Computed values

61.1Nb2O5-15.9Ta2O5-23TiO2 glass (mol%) / r²SCAN+rVV10 (remark: a learned potential made the glass; the cells have voids) / vibrational entropy at 300 K 2.36 k_B per atom / zero-point energy 71.8 meV/atom
27.4Ga2O3-51SnO2-21.7ZnO glass (mol%) / r²SCAN+rVV10 (remark: a learned potential made the glass) / vibrational entropy at 300 K 2.39 k_B per atom / zero-point energy 68.4 meV/atom
82.4SiO2-8.8B2O3-8.8Y2O3 glass (mol%) / r²SCAN+rVV10 (remark: a learned potential made the glass) / vibrational entropy at 300 K 1.82 k_B per atom / zero-point energy 102 meV/atom
67SnO2-26ZnO-7WO3 glass (mol%) / r²SCAN+rVV10 (remark: a learned potential made the glass) / vibrational entropy at 300 K 2.48 k_B per atom / zero-point energy 67.4 meV/atom
95.8HfO2-4.2Nb2O5 glass (mol%) / r²SCAN+rVV10 (remark: a learned potential made the glass) / vibrational entropy at 300 K 2.42 k_B per atom / zero-point energy 68.1 meV/atom
86.4SiO2-13.6La2O3 glass (mol%) / r²SCAN+rVV10 (remark: a learned potential made the glass) / vibrational entropy at 300 K 2.03 k_B per atom / zero-point energy 93.3 meV/atom
Hf0.82Zr0.1La0.08O0.94N0.68 glass / r²SCAN+rVV10 (remark: a learned potential made the glass) / vibrational entropy at 300 K 2.54 k_B per atom / zero-point energy 66.2 meV/atom
54.6Al2O3-31.9SiO2-13.4La2O3 glass (mol%) / r²SCAN+rVV10 (remark: a learned potential made the glass) / vibrational entropy at 300 K 1.85 k_B per atom / zero-point energy 88.0 meV/atom
Si25Se60Te15 glass / r²SCAN+rVV10 (remark: a learned potential made the glass) / vibrational entropy at 300 K 4.59 k_B per atom / zero-point energy 34.8 meV/atom
amorphous Ge39Sb28Se20Te13 / r²SCAN+rVV10 (remark: a learned potential made the glass) / vibrational entropy at 300 K 5.11 k_B per atom / zero-point energy 24.0 meV/atom
Al0.68Mg0.23B0.09O1.206N0.119 glass / r²SCAN+rVV10 (remark: a learned potential made the glass) / vibrational entropy at 300 K 1.64 k_B per atom / zero-point energy 91.7 meV/atom
Fe68B23Nb9 glass / r²SCAN (remark: a learned potential made the glass) / vibrational entropy at 300 K 2.95 k_B per atom / zero-point energy 50.6 meV/atom
As36Ga19Se45 glass / r²SCAN+rVV10 (remark: a learned potential made the glass) / vibrational entropy at 300 K 4.67 k_B per atom / zero-point energy 28.0 meV/atom
77HfO2-13TiO2-10SiO2 glass (mol%) / r²SCAN+rVV10 (remark: a learned potential made the glass) / vibrational entropy at 300 K 2.32 k_B per atom / zero-point energy 72.2 meV/atom
amorphous Ge20Ag19Te61 / r²SCAN+rVV10 (remark: a learned potential made the glass) / vibrational entropy at 300 K 5.85 k_B per atom / zero-point energy 18.5 meV/atom
amorphous Sn80Zr14Ge6 oxide / r²SCAN+rVV10 (remark: a learned potential made the glass) / vibrational entropy at 300 K 2.32 k_B per atom / zero-point energy 69.6 meV/atom
Ge35Te44Se21 glass / r²SCAN+rVV10 (remark: a learned potential made the glass) / vibrational entropy at 300 K 5.35 k_B per atom / zero-point energy 23.0 meV/atom
54SnO2-26HfO2-12SiO2-8WO3 glass (mol%) / r²SCAN+rVV10 (remark: a learned potential made the glass) / vibrational entropy at 300 K 2.32 k_B per atom / zero-point energy 73.3 meV/atom
94.7HfO2-5.3Nb2O5 glass (mol%) / r²SCAN+rVV10 (remark: a learned potential made the glass) / vibrational entropy at 300 K 2.42 k_B per atom / zero-point energy 68.3 meV/atom
75SiO2-16.2B2O3-8.8Al2O3 glass (mol%) / r²SCAN+rVV10 (remark: a learned potential made the glass) / vibrational entropy at 300 K 1.70 k_B per atom / zero-point energy 109 meV/atom
Si17C77N6 glass (density 2.705 g/cm³) / r²SCAN+rVV10 (remark: a learned potential made the glass; the alloy has partly unmixed) / vibrational entropy at 300 K 0.872 k_B per atom / zero-point energy 142 meV/atom
Sb23Ge14Se63 glass / r²SCAN+rVV10 (remark: a learned potential made the glass) / vibrational entropy at 300 K 5.14 k_B per atom / zero-point energy 25.0 meV/atom
53.3ZnO-30.4ZrO2-8.7Ga2O3-7.6SnO2 glass (mol%) / r²SCAN+rVV10 (remark: a learned potential made the glass) / vibrational entropy at 300 K 2.55 k_B per atom / zero-point energy 63.7 meV/atom
Ge5Se50Te45 glass / r²SCAN+rVV10 (remark: a learned potential made the glass) / vibrational entropy at 300 K 5.72 k_B per atom / zero-point energy 20.7 meV/atom